1. SiC (space group P63), start: r²SCAN, carriers: holes: G0W0@r²SCAN hole mass by G0W0, in the lightest direction 0.31 mₑ, hole mass by G0W0, in the heaviest direction 1.41 mₑ, assured density-of-states mass of the holes by G0W0 0.80 mₑ, complexity factor of the holes by G0W0 1.4, assured complexity factor of the holes by G0W0 1.4